First-principles data

Crystal; Symmetry; Functional; Result
C11b molybdenum disilicide; -; r²SCAN; "volume of the unit cell 80.16 Å³; number of formula units Z 2"
Cs₂Ga₂P₂O; C2/m, No. 12; OFR2; volume of the unit cell (14 atoms) 341.1 Å³
SrAg2Sn2; P4/nmm; PET-MAD-S 1.6 (machine-learned potential); "volume of the unit cell 255.7 Å³; number of formula units Z 2"
ScNiAsH; P-6m2; r²SCAN; "volume of the unit cell (4 atoms) 48.88 Å³; volume per atom 12.22 Å³"
YAu₂Si₂; I4/mmm, No. 139; r²SCAN; "volume of the unit cell 183.7 Å³; number of atoms in the cell 10"
BaYAgSe3; Cmcm; r²SCAN; "volume of the unit cell (24 atoms) 653.1 Å³; volume per atom 27.21 Å³"
Si₂GeC; P-4m2, No. 115; revPBE; "volume of the unit cell 61.77 Å³; number of atoms in the cell 4; volume per atom 15.44 Å³"
(NO2)H2F2(HF2); C2/m; rev-vdW-DF2; "volume of the unit cell (20 atoms) 226.2 Å³; volume per atom 11.31 Å³"